Computed values

compound & space group & system & functional & remark & result \\
\hline
GdScO$_{3}$ (110)/BaSiO$_{3}$ (001) interface & - & - & r2SCAN+rVV10 with HSE06 band edges & 4f levels left out & valence offset (film less substrate) 1.69 eV; conduction offset (film less substrate) 1.51 eV \\
Cu$_{2}$InSSe$_{2}$ & Cc, No. 9 & - & DFT (r2SCAN) & - & elastic constant (C46) -8.0 GPa \\
RhBiS & P213 & - & DFT (PBEsol) & - & computed smallest direct gap 0.758 eV \\
ScN (100)/GaSb (100) & - & - & r2SCAN+rVV10 & - & work of separation 0.96 J/m²; shortest distance across 1.97 Å; interface dipole -1.32 eV \\
YBiO2Br2 & P4mm & - & r2SCAN+rVV10 & - & energy above hull 18 meV/atom; cohesive energy 4.87 eV/atom; density 6.66 g/cm³; formation energy with spin-orbit coupling -2.197 eV/atom \\
Au$_{2}$K$_{2}$S$_{4}$Sn & P$\bar{1}$, No. 2 & missing S atom, Wyckoff 2i, x = 0.21, y = 0.5, z = 0.26, growth conditions giving the defect its lowest formation energy & r2SCAN+rVV10 with HSE06 band edges & further charges may be stable & formation energy with Fermi level at valence band top (charge +2) -0.33 eV; formation energy with Fermi level at valence band top (charge +1) 0.83 eV; formation energy with Fermi level at valence band top (charge 0) 1.07 eV \\
RuAs$_{2}$ (010)/CuGaS$_{2}$ (101) interface & - & - & r2SCAN+rVV10 with HSE06 band edges & - & valence offset (film less substrate) 0.0193 eV; conduction offset (film less substrate) -1.17 eV \\
AgP$_{2}$Pd$_{5}$ & Immm, No. 71 & - & DFT (r2SCAN) & - & plasma frequency 4.00 eV; rms Fermi velocity 4.94 ×10⁵ m/s; resistivity times mean free path 16.6 ×10⁻¹⁶ Ω m²; lowest plasma frequency 3.83 eV; highest plasma frequency 4.10 eV; resistivity times mean free path along best axis 15.5 ×10⁻¹⁶ Ω m² \\
Ag$_{2}$F$_{6}$Zr & P2$_{1}$/c, No. 14 & - & DFT (r2SCAN) & - & energy of formation -2.72 eV per atom \\
Ag$_{2}$CaSe$_{4}$Sn & I222, No. 23 & - & r2SCAN+rVV10 & - & field gradient Vzz (Sn) -1.09 ×10²¹ V/m²; field gradient's asymmetry (Sn) 0.06; field gradient Vzz (Se) 26.3 ×10²¹ V/m²; field gradient's asymmetry (Se) 0.58 \\
Cu$_{5}$Zn & Amm2, No. 38 & - & DFT (r2SCAN) & - & resistivity times mean free path along worst axis 9.29 ×10⁻¹⁶ Ω m² \\
CaN2 & I4/mmm & - & DFT (r2SCAN) & - & electrons per atom (filled shells, N 2p) 3.7; band centre from the Fermi level (filled shells, N 2p) -5.85 eV \\